formula; space group; method; formation energy [eV/atom]
Hg5S2Te4Zn; P3m1, No. 156; SOGGA; -0.16